1. CdSnSb2 (I-42d), (211) surface: r2SCAN+rVV10 surface energy 0.6 J/m²
2. C12H9InO6 (Pmc21): r2SCAN+rVV10 energy above hull 156 meV/atom, cohesive energy 5.30 eV/atom, density 2.27 g/cm³
3. monoclinic MnS$_{4}$Ti (P2/m, No. 10), 2D sheet, 1 monolayer: r2SCAN+rVV10 cleavage energy 0.3 J/m²
4. tetragonal InPd$_{6}$Ta (P4/mmm, No. 123): DFT-r2SCAN electrons per atom (filled shells, Ta 5d) 3.6, band centre from the Fermi level (filled shells, Ta 5d) -3.80 eV, electrons per atom (filled shells, Pd 4d) 9.3, band centre from the Fermi level (filled shells, Pd 4d) -3.46 eV, electrons per atom (filled shells, In 5s) 1.2, band centre from the Fermi level (filled shells, In 5s) -6.07 eV
5. La$_{2}$O$_{3}$(0001) [P-3m1]/As$_{2}$Te$_{3}$(100) [C2/m]: r2SCAN+rVV10 with HSE06 band edges valence offset (film less substrate) -1.49 eV, conduction offset (film less substrate) 3.12 eV
6. monoclinic Ba$_{3}$Ga$_{2}$Sb$_{4}$ (C2/m, No. 12): HSE06 + spin-orbit coupling undoped Seebeck coefficient with scattering by density of states (600 K) -23 μV/K, undoped Seebeck coefficient with scattering by density of states (900 K) -38 μV/K
7. monoclinic Ag$_{8}$Cu (C2/m, No. 12): DFT-r2SCAN plasma frequency 8.50 eV, rms Fermi velocity 13.3 ×10⁵ m/s, resistivity times mean free path 9.36 ×10⁻¹⁶ Ω m², lowest plasma frequency 8.38 eV, highest plasma frequency 8.63 eV, resistivity times mean free path along best axis 9.21 ×10⁻¹⁶ Ω m²
8. CsAlCl4 (Pnma): r2SCAN+rVV10 net magnetic moment 0.0 μB per atom
9. tetragonal Au$_{2}$Pd$_{3}$Ti$_{3}$ (P4/mmm, No. 123): DFT-r2SCAN mean Bader charge (Ti) 1.54 e, mean Bader charge (Pd) -0.93 e, mean Bader charge (Au) -0.91 e
10. Ga$_{2}$AsP(100) [P-4m2] [zincblende (110)] with a CuInSe$_{2}$(110) [I-42d] overlayer: r2SCAN+rVV10 work of separation 1.55 J/m², shortest distance across 2.20 Å, interface dipole 0.04 eV
11. Sr2Ga2Ge (C2/m): DFT-r2SCAN colour CIELAB (L*) 74, colour CIELAB (a*) -2, colour CIELAB (b*) 3, colour CIELAB (C*) 3
12. cubic F$_{5}$Nb$_{2}$ (Im-3m, No. 229): DFT-r2SCAN site moments (Nb) 0.06 μB
13. a-Al–Sc–O (30 at.% Al, 10 at.% Sc and 60 at.% O): r2SCAN+rVV10 (remark: a learned potential made the glass; this method failed its lab check; its conductivities tend to be low) Allen-Feldman thermal conductivity at 300 K 1.44 W/(m K), thermal diffusivity at 300 K 0.573 mm²/s
14. tetragonal NScZn (P4/nmm, No. 129): DFT-r2SCAN formation energy -1.4 eV per atom
15. tetragonal Ga$_{2}$MgS$_{4}$ (I-4, No. 82): DFT-r2SCAN mean Bader charge (Mg) 1.68 e, mean Bader charge (Ga) 1.32 e, mean Bader charge (S) -1.08 e
16. trigonal CaF$_{9}$K$_{3}$Zn$_{2}$ (P-3m1, No. 164): DFT-r2SCAN formation energy -3.1 eV per atom
17. monoclinic Cl$_{6}$InRb$_{2}$Tl (P2$_{1}$/c, No. 14): r2SCAN+rVV10 calculated band gap 3.2 eV
18. Tl6NpCl12 (P-1): r2SCAN+U mean Bader basin volume (Tl) 31.2 Å³, mean Bader basin volume (Np) 18.5 Å³, mean Bader basin volume (Cl) 33.7 Å³
19. tetragonal H$_{4}$K$_{5}$NS$_{17}$Sn$_{5}$Zn$_{4}$ (I-4m2, No. 119): DFT-HSE06 calculated band gap 2.6 eV
20. trigonal Cd$_{3}$HgTe$_{4}$ (P3m1, No. 156), neutral V$_{\mathrm{Cd}}$ (site 2 of 3), 32-site supercell: DFT-HSE06 calculated widest gap near the Fermi level 0.961 eV, calculated gap between filled and empty levels 0.000 eV [measured: Cd0.75Hg0.25Te (alloy, F-43m): optical gap 1.03 eV (film, electrodeposited, annealed at 300 C, optical absorption)]
21. HfTe$_{3}$(001) [P2$_{1}$/m] with a Ni$_{3}$S$_{2}$(10-11) [R32] overlayer: r2SCAN+rVV10 work of separation 0.70 J/m², shortest distance across 2.63 Å, contact potential -0.20 eV
22. rhombohedral N$_{3}$TaW$_{2}$ (R32, No. 155), constrained to the TaV$_{2}$N$_{3}$ lattice: PET-MAD-S 1.6 (machine-learned potential) elastic constant C44 239.6 GPa, Poisson's ratio (Hill average) 0.307, longitudinal speed of sound in a polycrystal 7.001 km/s, transverse speed of sound in a polycrystal 3.691 km/s, elastic Debye temperature 582.6 K
23. Ti3Fe2Ni (P4/mmm): DFT-r2SCAN mean Bader charge (Ti) 1.27 e, mean Bader charge (Fe) -1.26 e, mean Bader charge (Ni) -1.29 e
24. MgO (Fm-3m), F on O's site next to Li on Mg's site: DFT-HSE06 binding energy (positive if they attract) (F_O(+1) + Li_Mg(-1) → F_O–Li_Mg(0)) 0.77 eV